formula & symmetry & system & method & result \\
\hline
MgTe0.979O0.021 & P63mc & random alloy & r2SCAN+rVV10 & mean Mg–Te NN distance 2.79 Å; mean Mg–O NN distance 2.10 Å \\
(Y$_{0.25}$Gd$_{0.75}$)$_{2}$O$_{3}$ & Ia$\bar{3}$, No. 206 & disordered solid solution & r2SCAN & mean Y–O NN distance 2.29 Å; mean Gd–O NN distance 2.32 Å \\
Ti$_{0.75}$Sc$_{0.25}$Rh$_{3}$ & Pm$\bar{3}$m, No. 221 & disordered solid solution & r2SCAN & mean Ti–Rh NN distance 2.70 Å; mean Sc–Rh NN distance 2.75 Å \\
Nb$_{3}$In$_{0.25}$Bi$_{0.75}$ & Pm$\bar{3}$n, No. 223 & disordered solid solution & r2SCAN & mean Nb–In NN distance 2.97 Å; mean Nb–Bi NN distance 3.00 Å \\
YTi$_{0.5}$Mn$_{0.5}$O$_{3}$ & Pnma, No. 62 & disordered solid solution & r2SCAN+U & mean Ti–O NN distance 1.99 Å; mean Mn–O NN distance 2.15 Å \\
Lu0.625Sc0.375VO4 & I41/amd & random alloy & r2SCAN & mean Lu–O NN distance 2.32 Å; mean Sc–O NN distance 2.26 Å \\
GdTi0.875Al0.125O3 & Pnma & random alloy & r2SCAN+U & mean Ti–O NN distance 2.05 Å; mean Al–O NN distance 1.95 Å \\
Sc$_{2}$Te$_{1.5}$Se$_{1.5}$ & Fddd, No. 70 & disordered solid solution & r2SCAN+rVV10 & mean Sc–Te NN distance 2.89 Å; mean Sc–Se NN distance 2.73 Å \\